First-principles data

Bi$_2$Cs$_2$HgK$_2$ (space group R$\bar{3}$m, rhombohedral) by r2SCAN+rVV10 -> energy above hull 25 meV/atom, cohesive energy 1.80 eV/atom, density 4.47 g/cm³, formation energy with spin-orbit coupling -0.495 eV/atom
CdGeO3 perovskite (space group Pnma) by DFT (r2SCAN) -> energy above hull 82 meV/atom, cohesive energy 4.26 eV/atom, density 7.54 g/cm³ [measured: CdGeO3 (diopside type, C2/c): density 5.7 g/cm³ (direct density measurement)]